Simulation summary

According to HSE06+SOC, an AlP/Ga₀.₁₈₇₅Al₀.₈₁₂₅P heterostructure grown on GaP(001) has an electron barrier from the first layer into the second of 0.110 eV, a hole barrier from the first layer into the second of -0.106 eV, a computed first layer's gap of 2.204 eV and a computed second layer's gap of 2.208 eV. According to DFT (r2SCAN), LaY2Si6 (P6/mmm) has a colour CIELAB (L*) of 86, a colour CIELAB (a*) of 0.00, a colour CIELAB (b*) of 4 and a colour CIELAB (C*) of 4. According to r2SCAN shifted to the HSE06 gap, Pt₂Y₂S₇ (Fd-3m) has a direct absorption at 589 nm of 15 per μm and an efficiency of an ideal solar cell 0.5 μm thick by direct absorption of 27.5 %. According to r2SCAN+SOC, Fe4CoRh3 (P4/mmm) has a spin magnetisation of 2.03 T. According to DFT (r2SCAN), IrKS₂ (R-3m) has an electron mass (in the ab plane) of 0.37 m_e and an electron mass (along c) of 0.78 m_e. At the DFT (r2SCAN) level, InCa₂Ge₂ (P4/mbm) shows a density of 4.72 g/cm³, an energy above competing phases of 27 meV/atom, a cohesive energy of 3.49 eV/atom and a states at Fermi level of 0.39 per eV per atom. According to r2SCAN+U, o-MnYO₃ (at T = 600 K) has a cubic forces at classical thermal displacements percent of harmonic of 21, a four phonon percent of heat carrying phonons scattering of 10 and a tunnelling percent of conductivity of 23. According to DFT (r2SCAN), Rb₃NaC₂O₆ (P-3m1) has an energy above hull of 13 meV/atom, a cohesive energy of 4.84 eV/atom and a density of 3.36 g/cm³. At the r2SCAN with independent particles and HSE06's gap, at 589 nm level, chalcopyrite LiInSe2 (I-42d) shows a birefringence at 589 nm, if that lies below the direct gap of 0.001 and a refractive index at 589 nm, if that lies below the direct gap of 2.50. At the DFT (r2SCAN) level, HfRb₂F₆ (P4₂/mnm) shows a computed band gap of 7.52 eV. According to DFT (r2SCAN), AlZn₂MgLa₄ (R-3m) has a volume of 28.1 Å³ per atom. At the DFT (r2SCAN) level, SmPtSi (I41md) shows a nearest neighbours (Pt–Si) of 2.39 Å and a nearest neighbours (Sm–Pt) of 3.13 Å. According to DFT (r2SCAN), TiRuIr6 (Fm-3m) has a volume of 14.1 Å³ per atom. According to DFT (r2SCAN), ScZr2Ru4Ga (R-3m) has a formation energy of -0.65 eV per atom. At the r2SCAN with HSE06 band edges level, Co replacing Hf in HfK₂H₆ (P-62m) (assuming phase equilibrium with the bulk decomposition products) (remark: further charges may be stable) shows a formation energy with Fermi level in mid gap of 3.62 eV. At the DFT (r2SCAN) level, AuLa₂O₄ (Cmce) shows a daylight through a 10 nm film of 82 %, a width of hyperbolic range of 1.14 eV and a mean interband ε2 from 800 to 2500 nm of 0.04. At the HSE06+BSE level, V₂Ba₃O₈ (R-3m) shows a binding energy of the lowest direct exciton of 1.958 eV, an energy of the lowest bright exciton of 4.099 eV and a refractive index at 589 nm with excitons of 1.994. According to SOGGA11, Ta substituting for W in WMo5Co7 (R3m) (1 in 4) (remark: doubtful: it includes the strain energy of another functional's geometry) has a substitution energy of -0.74 eV. At the r2SCAN+rVV10 level, SnRb₂Te₅ (I4/mcm) shows a shear modulus of 11.9 GPa, a Young's modulus of 29.9 GPa, a Poisson ratio of 0.25, a density of 5.28 g/cm³, a hydrostatic bulk modulus of 19.6 GPa and a universal anisotropy index of 0.40. As measured, SnRb2Te5 (tetragonal) has a density of 5.31 g/cm³ (X-ray density). According to hybrid DFT (HSE06), rutile-type MgH₂ has a computed band gap of 4.84 eV. At the r2SCAN+rVV10 level, C16H16O2S (P-1) shows an elastic constant (C44) of 10.7 GPa, an elastic constant (C55) of 5.3 GPa, an elastic constant (C66) of 7.5 GPa, an elastic constant (C14) of -0.7 GPa, an elastic constant (C15) of -1.1 GPa and an elastic constant (C16) of -3.1 GPa. According to DFT (r2SCAN), Al₃Y₂Si₂ (C2/m) has a bulk modulus of 92 GPa. According to HISS, V5Al2C3 (R-3m) has a density of states within about 0.4 eV of the Fermi level of 0.364 states/eV per atom. At the DFT (r2SCAN) level, Lu₃BiB₄O₁₂ (R3) shows a density of 6.69 g/cm³, an energy above competing phases of 27 meV/atom and a cohesive energy of 6.68 eV/atom. According to HSE06, corrected for spin-orbit coupling, rocksalt LaSb has a computed band gap of 0.00 eV. In the lab, it shows a band gap of 0 eV (NaCl type, a metal, no gap). At the r2SCAN+rVV10 level, RuLaF₇ (P2₁/c) shows a formation energy of -3.10 eV per atom. At the DFT (r2SCAN) level, Ga₂Au₆BaGe₂ (P-1) shows a nearest neighbours (Au–Ga) of 2.54 Å, a nearest neighbours (Au–Ge) of 2.59 Å and a nearest neighbours (Ba–Au) of 3.49 Å. At the r2SCAN+rVV10 with HSE06 band edges level, a Bi vacancy defect in Bi₃SbSe₆ (P2₁/m) (Wyckoff 2e, fractional coordinates (0.42, 0.25, 0.85), defect formation energy minimized over allowed chemical potentials) shows a formation energy with Fermi level at valence band top (charge +3) of 0.03 eV, a formation energy with Fermi level at valence band top (charge +2) of 0.47 eV, a formation energy with Fermi level at valence band top (charge +1) of 0.50 eV, a formation energy with Fermi level at valence band top (charge -1) of 1.74 eV, a formation energy with Fermi level at valence band top (charge -2) of 2.49 eV and a formation energy with Fermi level at valence band top (charge -3) of 2.65 eV. According to r2SCAN with HSE06's shift, glassy Sb–Te (16 at.% Sb and 84 at.% Te) (remark: a learned potential made the glass) has a refractive index at 1550 nm of 5.145. At the DFT (r2SCAN) level, Sn₇TiO₁₆ (Immm) shows a highest phonon frequency of 776 cm-1, a mean phonon frequency of 384 cm-1, a Debye temperature of the mean phonon frequency of 737 K, a widest phonon gap of 7 cm-1, a zero point energy of 71.5 meV/atom and an isochoric specific heat at 298 K of 0.390 J/(g K). According to r2SCAN+rVV10 with HSE06 band edges, a ZrMo₂O₈ (001)/trigonal Si₃N₄ (10-10) heterostructure has a valence offset (film less substrate) of -2.79 eV and a conduction offset (film less substrate) of -4.61 eV. According to DFT (PBE), rocksalt SrO has an elastic constant C33 of 160 GPa, an elastic constant C44 of 54.4 GPa and an elastic constant C66 of 54.4 GPa. In experiments on it, the C44 is 59 GPa (rock salt, single crystal).